Computed values

| Compound | Symmetry | System | Functional | Remark | Result |
|---|---|---|---|---|---|
| Nb4O5 | P4_2/nmc | -1.6% isotropic strain within the (110) plane | PBEsol+DMFT | - | Sommerfeld coefficient 4.401 mJ/(mol K²) |
| Pt2VS6 | P-1 | - | r2SCAN+rVV10 | - | S_vib at 50 K 21.6 J/(mol K); S_vib at 100 K 65.7 J/(mol K); S_vib at 200 K 160.2 J/(mol K); S_vib at 298 K 234.9 J/(mol K); S_vib at 600 K 380.7 J/(mol K); S_vib at 1000 K 493.2 J/(mol K) |
| ordered Hf0.75Zr0.25O2 | I-42m | - | r2SCAN, harmonic, at constant volume | - | r²SCAN-calculated harmonic lattice heat capacity C_v at 298 K 56.7 J/(mol K) |
| CrFe3Co8 | Cm | - | PBEsol+DMFT | - | Sommerfeld coefficient 102.83 mJ/(mol K²) |
| Ru6Al5As | Immm | - | r2SCAN meta-GGA | - | energy above the ground-state hull 0.0 meV/atom; cohesive energy of the solid 5.54 eV atom⁻¹; electronic DOS g(E_F) 0.60 per eV per atom; unrenormalized Sommerfeld coefficient γ_0 16.9 mJ/(mol K²); density 8.51 g/cc |
| LaYGa2O6 | Pmc2_1 | - | r2SCAN meta-GGA | - | S_vib at 50 K 10 J/(mol K); S_vib at 100 K 46 J/(mol K); S_vib at 200 K 129 J/(mol K); S_vib at 298 K 201 J/(mol K); S_vib at 600 K 354 J/(mol K); S_vib at 1000 K 477 J/(mol K) |
| Au2Sb3 | R-3m | - | r2SCAN meta-GGA | - | energy above the ground-state hull 41 meV/atom; cohesive energy of the solid 2.91 eV atom⁻¹; electronic DOS g(E_F) 0.47 per eV per atom; unrenormalized Sommerfeld coefficient γ_0 5.55 mJ/(mol K²); density 10.44 g/cc; energy of formation including the spin-orbit interaction -0.020 eV atom⁻¹ |
| Ca4AuInPb2 | R-3m | - | r2SCAN meta-GGA | - | energy above the ground-state hull 22 meV/atom; cohesive energy of the solid 3.17 eV atom⁻¹; electronic DOS g(E_F) 0.12 per eV per atom; unrenormalized Sommerfeld coefficient γ_0 2.32 mJ/(mol K²); density 6.60 g/cc; energy of formation including the spin-orbit interaction -0.711 eV atom⁻¹ |
| RbAg3Se2 | C2/m | - | r2SCAN meta-GGA | - | heat capacity C_v at 50 K 91.8 J/(mol K); heat capacity C_v at 100 K 127.8 J/(mol K); heat capacity C_v at 200 K 143.4 J/(mol K); heat capacity C_v at 298 K 147.0 J/(mol K); heat capacity C_v at 600 K 148.8 J/(mol K); heat capacity C_v at 1000 K 149.4 J/(mol K) |
| Cr2MnNi9 | P4/mmm | - | r2SCAN meta-GGA | - | energy above the ground-state hull 24 meV/atom; cohesive energy of the solid 4.38 eV atom⁻¹; electronic DOS g(E_F) 1.04 per eV per atom; unrenormalized Sommerfeld coefficient γ_0 29.3 mJ/(mol K²); density 8.61 g/cc |
| Y3Rh2IrZn3 | P-62m | - | r2SCAN meta-GGA | - | energy above the ground-state hull 27 meV/atom; cohesive energy of the solid 4.59 eV atom⁻¹; electronic DOS g(E_F) 0.47 per eV per atom; unrenormalized Sommerfeld coefficient γ_0 9.99 mJ/(mol K²); density 8.44 g/cc; energy of formation including the spin-orbit interaction -0.717 eV atom⁻¹ |
| Nb3Fe | Pm-3n | - | r2SCAN meta-GGA | - | energy above the ground-state hull 43 meV/atom; cohesive energy of the solid 5.96 eV atom⁻¹; electronic DOS g(E_F) 0.77 per eV per atom; unrenormalized Sommerfeld coefficient γ_0 7.24 mJ/(mol K²); density 8.37 g/cc |
| La3PtCu3 | Imm2 | - | r2SCAN meta-GGA | - | energy above the ground-state hull 58 meV/atom; cohesive energy of the solid 4.61 eV atom⁻¹; electronic DOS g(E_F) 0.83 per eV per atom; unrenormalized Sommerfeld coefficient γ_0 13.79 mJ/(mol K²); density 7.97 g/cc; energy of formation including the spin-orbit interaction -0.440 eV atom⁻¹ |
| Zr2Ti4Co3N3 | C2/c | - | r2SCAN meta-GGA | - | energy above the ground-state hull 87 meV/atom; cohesive energy of the solid 5.98 eV atom⁻¹; electronic DOS g(E_F) 0.49 per eV per atom; unrenormalized Sommerfeld coefficient γ_0 13.9 mJ/(mol K²); density 6.58 g/cc |
| ZrMn4Si2 | P4_2/mnm | - | r2SCAN meta-GGA | - | energy above the ground-state hull 39 meV/atom; cohesive energy of the solid 4.44 eV atom⁻¹; electronic DOS g(E_F) 0.49 per eV per atom; unrenormalized Sommerfeld coefficient γ_0 8.05 mJ/(mol K²); density 6.14 g/cc |
| Ti2Mn2Sn | Cmmm | - | r2SCAN meta-GGA | - | energy above the ground-state hull 166 meV/atom; cohesive energy of the solid 3.89 eV atom⁻¹; electronic DOS g(E_F) 0.74 per eV per atom; unrenormalized Sommerfeld coefficient γ_0 8.75 mJ/(mol K²); density 6.24 g/cc; energy of formation including the spin-orbit interaction -0.072 eV atom⁻¹ |
| RuSi2 | I4/mcm | - | PBEsol+DMFT | - | Sommerfeld coefficient 3.105 mJ/(mol K²) |
| TiCo2Al (100) surface | Imm2 | 4.6 Å thick film | PBEsol+DMFT | - | Sommerfeld coefficient 41.20 mJ/(mol K²) |
| amorphous 44.9La2O3–55.1HfO2 (mol%) | - | - | r2SCAN+rVV10 | a learned potential made the glass | S_vib at T = 300 K 2.93 k_B per atom; ZPVE 55.3 meV/atom |
| Mg3Pd2In2 | R-3m | - | r2SCAN meta-GGA | - | energy above the ground-state hull 0.0 meV/atom; cohesive energy of the solid 3.09 eV atom⁻¹; electronic DOS g(E_F) 0.26 per eV per atom; unrenormalized Sommerfeld coefficient γ_0 4.27 mJ/(mol K²); density 6.38 g/cc |
| YAu3 | Pm-3n | - | r2SCAN meta-GGA | - | energy above the ground-state hull 23 meV/atom; cohesive energy of the solid 4.33 eV atom⁻¹; electronic DOS g(E_F) 0.12 per eV per atom; unrenormalized Sommerfeld coefficient γ_0 1.12 mJ/(mol K²); density 14.12 g/cc; energy of formation including the spin-orbit interaction -0.740 eV atom⁻¹ |
| amorphous Ge14Te46Se40 | - | - | r2SCAN+rVV10 | a learned potential made the glass | S_vib at T = 300 K 5.53 k_B per atom; ZPVE 22.1 meV/atom |
| TiTa3B4 | Pmm2 | - | r2SCAN meta-GGA | - | energy above the ground-state hull 0.0 meV/atom; cohesive energy of the solid 7.57 eV atom⁻¹; electronic DOS g(E_F) 0.22 per eV per atom; unrenormalized Sommerfeld coefficient γ_0 4.16 mJ/(mol K²); density 11.92 g/cc; energy of formation including the spin-orbit interaction -0.909 eV atom⁻¹ |
| RuAu3Al4 | P4/mmm | - | PBEsol+DMFT | - | Sommerfeld coefficient 8.600 mJ/(mol K²) |